* monoclinic ordered Hf0.5Zr0.5Cl4 (Cc): r²SCAN+rVV10 shear modulus 11 GPa, Young's modulus 27 GPa
* orthorhombic TaCo2B4 (Immm): r2SCAN shear modulus 213 GPa, Young's modulus 522 GPa, Poisson ratio 0.22, density 9.72 g/cm³, hydrostatic bulk modulus 313 GPa, universal anisotropy index 0.04
* monoclinic Tl3Sr2UTe6 (C2/m): r²SCAN+rVV10 shear modulus 15.9 GPa, Young's modulus 40.3 GPa, Poisson ratio 0.27, density 6.79 g/cm³, hydrostatic bulk modulus 28.9 GPa, universal anisotropy index 1.6
* hexagonal LaZnTl (P6_3/mmc): r2SCAN shear modulus 41.1 GPa, Young's modulus 100 GPa, Poisson ratio 0.22, density 8.63 g/cm³, hydrostatic bulk modulus 56.9 GPa, universal anisotropy index 0.58
* trigonal Zr3CN2 (P-3m1): r2SCAN shear modulus 169 GPa, Young's modulus 414 GPa, Poisson ratio 0.22, density 7.00 g/cm³, hydrostatic bulk modulus 250 GPa, universal anisotropy index 0.08
* Nb2MoTe2Se4 (R3m): r²SCAN+rVV10 shear modulus 25.9 GPa, Young's modulus 64.7 GPa, Poisson ratio 0.25, density 6.70 g/cm³, hydrostatic bulk modulus 34.7 GPa, universal anisotropy index 3.5
* Mg2MoGa3 (Cmcm): r2SCAN shear modulus 57.9 GPa, Young's modulus 145 GPa, Poisson ratio 0.25, density 5.61 g/cm³, hydrostatic bulk modulus 95.3 GPa, universal anisotropy index 0.67
* Ti2Ni2Rh2GaAl (P-4m2): r2SCAN shear modulus 73.9 GPa, Young's modulus 197 GPa, Poisson ratio 0.33, density 8.04 g/cm³, hydrostatic bulk modulus 196 GPa, universal anisotropy index 1.5